Calculated properties

- half-Heusler MgPtSn: r2SCAN+rVV10 transparency bandwidth above the lowest plasmon energy 0.00 eV, photon-energy span of the hyperbolic band 0.00 eV, chroma √(a*² + b*²) 38, perceptual lightness L* 91, a* -7, CIE b* 37
- Ba2TiNbO6 (Fm-3m): r²SCAN transparency bandwidth above the lowest plasmon energy 2.49 eV, photon-energy span of the hyperbolic band 0.00 eV, chroma √(a*² + b*²) 16, perceptual lightness L* 31, a* -4, CIE b* -16